Formula & Space group & Case & Method & Remark & Result \\
\hline
triclinic C$_{30}$H$_{28}$N$_{2}$NiS$_{4}$ & P$\bar{1}$ & - & r2SCAN+rVV10 shifted to the HSE06 gap & - & optical absorption edge at 1 μm⁻¹ (direct transitions only) 3.86 eV; calculated absorption edge offset above E$_{g}$ 0.25 eV; optical absorption edge at 10 μm⁻¹ (direct transitions only) 3.94 eV; direct absorption coefficient at 589 nm 0.00 per μm; ideal PCE at 0.5 μm absorber thickness (direct transitions only) 0.4 % \\
LuSe2 & C2/m & - & HSE06 & - & calculated minimum direct band gap 2.376 eV \\
triclinic MnO$_{4}$Ta & P$\bar{1}$ & - & r2SCAN+U & - & hull distance 0.0 meV atom⁻¹; D$_{calc}$ 7.51 g/cc; formation energy per atom including spin-orbit coupling -2.712 eV/atom \\
tetragonal AgRuTi$_{4}$ (110) surface & P4/mmm & d$_{slab}$ = 4.2 Å & HSEsol & - & calculated VBM–CBM gap 0.0 eV \\
monoclinic AgF$_{6}$MgNi (011) surface & C2/c & top layer F, then 2 F, from the bulk band edges & r2SCAN+U & - & valence band maximum below the vacuum level 7.6 eV \\
triclinic C$_{13}$H$_{12}$O$_{2}$ & P$\bar{1}$ & - & r2SCAN+rVV10 & - & hull distance 197 meV atom⁻¹; atomisation energy per atom 5.10 eV/atom; D$_{calc}$ 1.38 g/cc \\
Ni$_{0.667}$Cu$_{0.333}$Nb$_{2}$O$_{6}$ & Pbcn & configurationally random alloy & r2SCAN+U & The cell didn't keep the structure that is given, since the atoms of one kind of site moved 0.08 Å together, so its values are those of a distorted form & mean bond length d$_{av}$(Ni–O) 2.07 angstrom; mean bond length d$_{av}$(Cu–O) 2.07 angstrom \\
orthorhombic Y4AuTe3 (010) surface & Cmmm & outermost layer Y, subsurface 2 Te and, on the other side, outermost layer Y2AuTe, subsurface Y & r2SCAN+rVV10 & - & average surface energy 0.75 J m-2; average isotropic surface stress (positive = tensile) 1.2 N/m \\